According to r²SCAN, Al3N2P (#36) has an average electron effective mass of 0.39 m_e.
According to HSE06+BSE, YAlO2S (#99) has a ground-state direct-exciton binding energy of 0.367 eV and a n(589 nm) with excitonic effects of 2.183.
At the HSE level, conduction-band electrons in Pb2TmSbO6 (#148) shows a maximum S²σ/τ at 300 K of 8.5 ×10¹⁰ W/(m K² s), a maximum S²σ/τ at 600 K of 23 ×10¹⁰ W/(m K² s) and a maximum S²σ/τ at 900 K of 41 ×10¹⁰ W/(m K² s).
According to PET-OMat-S (machine-learned potential), Mg3Zn4Se7 (#160) (remark: without LO-TO splitting) has a highest optical phonon frequency at Γ of 323 1/cm.
At the r2SCAN+rVV10 with HSE06 band edges level, Pm-3m LaCd(110) on P4/nmm WO3(001), fit 2 (remark: this method failed a lab check: a barrier's change between two metals on one substrate) shows an electron injection barrier of -0.822 eV and a hole injection barrier of 2.49 eV.
According to r2SCAN+rVV10, Ag3TcCl7 (#8) has a magnetic moment of 0.00 μ_B/atom.
At the r2SCAN+U level, FeGaTeO6 (#163) shows a magnitude of the Fe spin magnetic moment with spin-orbit coupling of 4.09 μB.
At the r2SCAN+rVV10 level, Y5CuTe4 (#87) shows a modulus of rigidity (G) of 35.9 GPa, a Young's modulus E of 90.1 GPa, a Poisson ratio of 0.26, a calculated density of 6.03 g/cm^3, a modulus of hydrostatic compression of 61.5 GPa and a universal anisotropy factor A_U of 1.0.